| Compound | Space group | Case | Functional | Remark | Result |
|---|---|---|---|---|---|
| cubic TiCu3LiTe4 | P-43m | (111) biaxial strain, ε∥ = +4.5%, ε⊥ = 0 | HSEsol+SOC | - | calculated smallest direct gap 2.070 eV; energy relative to the unstrained cell 25.65 meV/atom; mean in-plane stress, positive in tension 3.374 GPa |
| AgTiTaO5 | P-1 | (001) surface | r²SCAN | - | surface ionization energy 6.3 eV |
| tetragonal Pb2ZnBa | I4/mmm | +0.5% [110] uniaxial strain | SOGGA11 | - | density of states within about 0.2 eV of the Fermi level 0.490 states/eV per atom; energy relative to the unstrained cell -0.015 meV/atom; uniaxial stress, positive in tension 0.182 GPa |
| tetragonal In8FeSc2 | P4/mmm | - | r2SCAN+SOC | - | orbital moments (spins along c, Fe) 0.073 μB; orbital moments (spins along a, Fe) 0.079 μB |
| orthorhombic Pd5RhV2 | Pbam | - | r²SCAN | - | net moment 0.0 μB/atom |
| rhombohedral TaKI3Cl3 | R3m | - | r2SCAN+rVV10 | - | volume 39 Å³/atom |
| rhombohedral Sc2C3N6 | R-3c | - | r²SCAN | - | field gradient Vzz (Sc) -0.52 ×10²¹ V/m²; field gradient's asymmetry (Sc) 0.00; quadrupole coupling size (Sc) 2.79 MHz; highest NQR line (Sc) 0.597 MHz; field gradient Vzz (C) -4.19 ×10²¹ V/m²; field gradient's asymmetry (C) 0.18 |
| rhombohedral AlGa2Y2N5 | R3m | - | r²SCAN | - | hole mass (harmonic mean over directions) 1.962 m_e |
| cubic RhV4Nb | F-43m | +1.5% [001] uniaxial strain | LDA | - | density of states within about 0.2 eV of the Fermi level 1.239 states/eV per atom; energy relative to the unstrained cell 1.702 meV/atom; uniaxial stress, positive in tension 2.648 GPa |
| Zr2Al2O7 glass | - | C_O, average over sites | HSE06 | this method missed its lab check; a learned potential made the glass | vertical level above valence band (charge +2 to +1) 4.18 eV; vertical level below conduction band (charge +2 to +1) 1.08 eV; vertical level above valence band (charge +1 to +2) 1.39 eV; vertical level below conduction band (charge +1 to +2) 3.88 eV; vertical level above valence band (charge +1 to 0) 4.48 eV; vertical level below conduction band (charge +1 to 0) 0.79 eV |
| tetragonal NaCsTe | P4/nmm | - | r2SCAN+rVV10 with HSE06 band edges | - | p type limit above valence band -0.26 eV; n type limit below conduction band -0.41 eV |
| tetragonal Ni2Mg4Y | P42/mnm | - | r²SCAN | - | colour CIELAB (L*) 85; colour CIELAB (a*) -5; colour CIELAB (b*) -2; colour CIELAB (C*) 6 |